DFT results

Calculations on WC-type NbN in P-6m2 with GGA-PBE yield a unit cell volume of 21.74 Å³ and a number of formula units Z of 1.

With r2SCAN meta-GGA, we obtain for tantalum silicide (TaSi₃) in #21 a unit cell volume of 347.0 Å³, a number of atoms in the cell of 24 and a volume per atom of 14.46 Å³.

With GGA-PBEsol, we obtain for lead calcium titanium oxide (PbCaTi₂O₆) in #123 a unit cell volume (10 atoms) of 116.8 Å³ and a volume per atom of 11.68 Å³.

With rVV10, we obtain for monoclinic tetrathiafulvalene (C₆H₄S₄) a unit cell volume of 380.4 Å³ and a number of formula units Z of 2.